First-principles data

Crystal  Space group  Case  Theory  Remark  Result
La2ZrPd3Ge4  P-4m2  -  DFT-r2SCAN  -  formation energy per atom -0.88 eV atom⁻¹
V3C2Si  P6_3/mmc  aluminum dopant on a silicon site (Al_{Si}), 1 in 8  DFT (LDA)  doubtful: it includes the strain energy of another functional's geometry  substitutional energy -0.09 eV
MnBr2  P-3m1  -  r2SCAN+U+rVV10  -  u_rms of Mn along c at 298 K 0.164 Å; rms thermal displacement of Mn atoms normal to the c axis at 298 K 0.118 Å; u_rms of Br along c at 298 K 0.136 Å; rms thermal displacement of Br atoms normal to the c axis at 298 K 0.124 Å
Hg4Te2SeS  I-42m  -  HSE06 + SOC  -  undoped a-axis Seebeck coefficient at 300 K -77 uV/K; undoped a-axis Seebeck coefficient at 600 K -64 uV/K; undoped a-axis Seebeck coefficient at 900 K -53 uV/K; thermoelectric power of the undoped crystal parallel to the c axis at 300 K 27 uV/K; thermoelectric power of the undoped crystal parallel to the c axis at 600 K -32 uV/K; thermoelectric power of the undoped crystal parallel to the c axis at 900 K -48 uV/K
zeta′-Ag2Ga(10-11) slab  -  -  DFT-r2SCAN  -  surface energy 0.84 J/m^2
Sr3Ga3TaSi2O14  P321  electrons  r2SCAN + SOC  -  largest ratio of power factor to scattering time at 300 K with a thermopower of at least 100 μV/K in magnitude 3.8 ×10¹⁰ W/(m K² s)
GaP (110) with a KF (100) overlayer  -  -  r2SCAN+rVV10  -  work of separation W_sep 0.378 J/m^2; shortest nearest-neighbor distance across the interface 1.95 Å; interface dipole potential step ΔV -3.08 eV
a-Ga29Sb18Se29S24 (at.%)  -  -  r2SCAN+rVV10  a learned potential made the glass  ρ 4.61 g cm⁻³
C4H9FeN2O2S  C2/m  -  r2SCAN+rVV10  -  mean Bader charge on nitrogen atoms 0.04 e; mean Bader charge on hydrogen atoms 0.02 e; mean Bader charge on iron atoms 1.01 e; mean Bader charge on carbon atoms -0.01 e; mean Bader charge on oxygen atoms -0.44 e; mean Bader charge on sulfur atoms -0.36 e
Hg2SnSiP4(1 0 1) slab  I-4  terminated by half a plane of P over Hg  DFT-r2SCAN  -  electron work function 5.06 eV
Sc3Rh2Ag  P4/mmm  -  DFT-r2SCAN  -  mean atomic volume 17.7 A^3/atom
YMg2SbO6  R3  on the lattice of YCd2SbO6  r2SCAN+D3(BJ)  -  static relative permittivity 16.5
LaCu2Ge2  P4/nmm  -  DFT-r2SCAN  -  real dielectric function ε_1(633 nm) 0.95; imaginary part of the dielectric constant at a wavelength of 633 nm 17
CeEuNi2Sn4  Amm2  -  DFT-r2SCAN  -  formation energy per atom -0.60 eV atom⁻¹
La5SbS4  Immm  -  r2SCAN+rVV10  -  minimum lanthanum–sulfur bond distance d_min 2.92 Å; minimum lanthanum–antimony bond distance d_min 3.02 Å
ZrMn6Si6  P6/mmm  -  DFT-r2SCAN  -  density of electronic states at ε_F 0.23 per eV per atom